Computed values

When Ca2RuCu3Ge4 in P-4m2 is calculated with r2SCAN meta-GGA, the Poisson ratio is 0.34, the density is 6.36 g/cm³, the hydrostatic bulk modulus is 95.5 GPa and the longitudinal sound speed is 4.73 km/s.
When BaAuZnGe2 in I-4m2 is calculated with r2SCAN meta-GGA, the Poisson ratio is 0.31, the density is 8.17 g/cm³ and the hydrostatic bulk modulus is 66.8 GPa.
When Sr2YPd4Sn3 in P-4m2 is calculated with r2SCAN meta-GGA, the Poisson ratio is 0.39, the density is 7.23 g/cm³ and the hydrostatic bulk modulus is 76.5 GPa.